ordered ZnGa₂.₂₅Al₂.₇₅ (Cmmm, #65) / DFT (r2SCAN) / mean Bader charge (Zn): -0.40 e / mean Bader charge (Ga): -0.58 e / mean Bader charge (Al): 0.62 e
ZrTi2H4 (Fd-3m) / DFT (r2SCAN) / mean Bader charge (Zr): 1.27 e / mean Bader charge (Ti): 1.19 e / mean Bader charge (H): -0.91 e
Sr₄As₂Te (Fd3̄m, #227) / r2SCAN+rVV10 / mean Bader charge (Sr): 1.43 e / mean Bader charge (As): -2.09 e / mean Bader charge (Te): -1.55 e
Cs₃Y₃PuS₈ (R3̄m, #166) / r2SCAN+rVV10 / mean Bader charge (Cs): 0.81 e / mean Bader charge (Y): 2.04 e / mean Bader charge (Pu): 1.98 e / mean Bader charge (S): -1.31 e
Mn₃Co₄Ga (I4/mmm, #139) / DFT (r2SCAN) / mean Bader charge (Mn): 0.50 e / mean Bader charge (Co): -0.42 e / mean Bader charge (Ga): 0.20 e
CsAsF₆ (R3̄, #148) / DFT (r2SCAN) / mean Bader charge (Cs): 0.97 e / mean Bader charge (As): 3.27 e / mean Bader charge (F): -0.71 e
Rb₂RhF₅ (P4/mmm, #123) / DFT (r2SCAN) / mean Bader charge (Rb): 0.92 e / mean Bader charge (Rh): 1.66 e / mean Bader charge (F): -0.70 e
KCu₄F₈ (C2/m, #12) / r2SCAN+U / mean Bader charge (K): 0.92 e / mean Bader charge (Cu): 1.26 e / mean Bader charge (F): -0.75 e
Mg₃TaRh₄ (R3̄m, #166) / DFT (r2SCAN) / mean Bader charge (Mg): 1.59 e / mean Bader charge (Ta): 1.41 e / mean Bader charge (Rh): -1.54 e
BaSr2AsN (P4/mmm) / r2SCAN+rVV10 / mean Bader charge (Ba): 1.24 e / mean Bader charge (Sr): 1.38 e / mean Bader charge (As): -2.02 e / mean Bader charge (N): -1.98 e
ScMg₂Sn (P4/mmm, #123) / DFT (r2SCAN) / mean Bader charge (Sc): 1.21 e / mean Bader charge (Mg): 0.81 e / mean Bader charge (Sn): -2.84 e
Mg2Ir3Sn (R-3m) / DFT (r2SCAN) / mean Bader charge (Mg): 1.64 e / mean Bader charge (Ir): -1.27 e / mean Bader charge (Sn): 0.53 e
La2ScPt7P3 (I-4m2) / DFT (r2SCAN) / mean Bader charge (La): 1.70 e / mean Bader charge (Sc): 1.75 e / mean Bader charge (Pt): -0.64 e / mean Bader charge (P): -0.23 e
ScFeAl₄ (Pmma, #51) / DFT (r2SCAN) / mean Bader charge (Sc): 1.47 e / mean Bader charge (Fe): -4.49 e / mean Bader charge (Al): 0.76 e
La₂NiAs₂ (P6₃/mmc, #194) / DFT (r2SCAN) / mean Bader charge (La): 1.62 e / mean Bader charge (Ni): -0.35 e / mean Bader charge (As): -1.44 e
MnHfSnO₆ (P4₂nm, #102) / r2SCAN+U / mean Bader charge (Mn): 2.08 e / mean Bader charge (Hf): 2.75 e / mean Bader charge (Sn): 2.60 e / mean Bader charge (O): -1.24 e
LiGd2RuO6 (P21/c) / DFT (r2SCAN) / mean Bader charge (Li): 0.90 e / mean Bader charge (Gd): 2.18 e / mean Bader charge (Ru): 2.06 e / mean Bader charge (O): -1.22 e
LaSeF (P6̄m2, #187) / DFT (r2SCAN) / mean Bader charge (La): 2.06 e / mean Bader charge (Se): -1.24 e / mean Bader charge (F): -0.82 e
CaRhGa₂ (Cmcm, #63) / DFT (r2SCAN) / mean Bader charge (Ca): 1.38 e / mean Bader charge (Rh): -1.25 e / mean Bader charge (Ga): -0.07 e
Sr₂MnPaO₆ (I4/mmm, #139) / r2SCAN+U / mean Bader charge (Sr): 1.65 e / mean Bader charge (Mn): 1.85 e / mean Bader charge (Pa): 2.84 e / mean Bader charge (O): -1.33 e
Nb3Rh (Pm-3n) / DFT (r2SCAN) / mean Bader charge (Nb): 0.61 e / mean Bader charge (Rh): -1.82 e
Zr6GeAs3P2 (C2/m) / DFT (r2SCAN) / mean Bader charge (Zr): 1.68 e / mean Bader charge (Ge): -1.62 e / mean Bader charge (As): -1.57 e / mean Bader charge (P): -1.88 e
GdCuSi₂ (Cmcm, #63) / DFT (r2SCAN) / mean Bader charge (Gd): 1.50 e / mean Bader charge (Cu): -0.30 e / mean Bader charge (Si): -0.60 e
Ba₃RhCu (P2₁/m, #11) / DFT (r2SCAN) / mean Bader charge (Ba): 0.91 e / mean Bader charge (Rh): -1.68 e / mean Bader charge (Cu): -1.05 e